First-principles data

BC2V6 (R-3) was studied in r2SCAN meta-GGA, where its volume equals 11.0 Å³ per atom. Ti3C2As (P63/mmc) (-1% biaxial strain in the (10-10) plane) was studied in r²SCAN+D3(BJ), where its volume equals 11.9 Å³ per atom. K2LiP (R3m) was studied in WC, where its volume equals 31.5 Å³ per atom. Within r²SCAN+U, PdO2 (palladium dioxide) (P-3m1) is found to have a volume of 11.8 Å³ per atom.